BaPd2BiAs (No. 11) | r²SCAN | intraband plasma frequency: 4.03 eV | rms electron group velocity at EF: 5.57 ×10⁵ m/s | figure of merit ρ0λ: 18.3 ×10⁻¹⁶ Ω m² | ωp,min: 1.54 eV | largest principal plasma frequency: 4.86 eV | resistivity–mean free path product along the best axis: 12.8 ×10⁻¹⁶ Ω m²
Gd2YMg3Rh2Cu (No. 38) | r²SCAN | intraband plasma frequency: 3.37 eV | rms electron group velocity at EF: 3.84 ×10⁵ m/s | figure of merit ρ0λ: 18.4 ×10⁻¹⁶ Ω m² | ωp,min: 2.79 eV | largest principal plasma frequency: 4.08 eV | resistivity–mean free path product along the best axis: 12.2 ×10⁻¹⁶ Ω m²
SrCaCuSi3 (No. 69) | r²SCAN | intraband plasma frequency: 1.82 eV | rms electron group velocity at EF: 4.63 ×10⁵ m/s | figure of merit ρ0λ: 70.0 ×10⁻¹⁶ Ω m² | ωp,min: 1.41 eV | largest principal plasma frequency: 2.27 eV | resistivity–mean free path product along the best axis: 46.4 ×10⁻¹⁶ Ω m²
YbZn2P2 (No. 164) | r²SCAN | intraband plasma frequency: 1.10 eV | rms electron group velocity at EF: 2.51 ×10⁵ m/s | figure of merit ρ0λ: 128 ×10⁻¹⁶ Ω m² | ωp,min: 0.59 eV | largest principal plasma frequency: 1.28 eV | resistivity–mean free path product along the best axis: 101 ×10⁻¹⁶ Ω m²